crystal & space group & system & method & result \\
\hline
Zn$_3$CdS$_2$Se$_2$ & R$\bar{3}$m & - & MACE-MPA-0 (machine-learned potential) & ΔH$_f$ -0.46 eV per atom \\
GdCr2Ge2 & I4/mmm & on the lattice of NpCr2Ge2 & DFT-HSE06 & net magnetic moment μ 1.42 Bohr magnetons per atom \\